Computed values

TaCo4Al5 (space group P4/mmm) by MACE-MPA-0 (machine-learned potential) -> unit cell volume 125.6 Å³, number of formula units Z 1
AlRh2Si (space group P4/mmm) by optPBE-vdW -> unit cell volume (4 atoms) 54.18 Å³, volume per atom 13.55 Å³